| formula | space group | method | result |
|---|---|---|---|
| BaRuAs2 | #166 | DFT (r2SCAN) | cell volume (hexagonal axes) 271.9 Å³; number of formula units Z 3; volume per atom 22.66 Å³ |
| LaNi2Ge2 | #139 | DFT (r2SCAN) | cell volume (Z = 2) 173.3 Å³ |
| lanthanum metaborate (LaB3O6) | #173 | DFT (r2SCAN) | cell volume (20 atoms) 181.0 Å³ |
| InAlB2N4 | #156 | hybrid DFT (HSE06) | cell volume 73.31 Å³; number of atoms in the cell 8 |
| KBH4 | P42/nmc | SG4 | cell volume 143.4 Å³; number of atoms in the cell 12 |
| ordered VSe0.5S0.5 | #187 | DFT-PBEsol | cell volume 55.47 Å³; number of atoms in the cell 4 |
| Sr4SeO3 | #221 | DFT-PBEsol | cell volume (Z = 1) 167.1 Å³ |
| Ca3Mg2Au3 | #193 | DFT (r2SCAN) | cell volume 382.7 Å³; number of formula units Z 2; volume per atom 23.92 Å³ |
| Hf4CoBi2 | #140 | DFT-PBEsol | cell volume (Z = 4) 608.5 Å³ |
| InAl5As3Sb3 | #156 | PET-OMAD-S (machine-learned potential) | cell volume (12 atoms) 322.1 Å³; volume per atom 26.84 Å³ |
| BaSrHf2Pt4Bi4 | #160 | PET-OMat-S (machine-learned potential) | cell volume (hexagonal axes, 36 atoms) 990.2 Å³; volume per atom 27.50 Å³ |
| Sr4Bi2O | #107 | r2SCAN+rVV10 | cell volume 437.2 Å³; number of atoms in the cell 14 |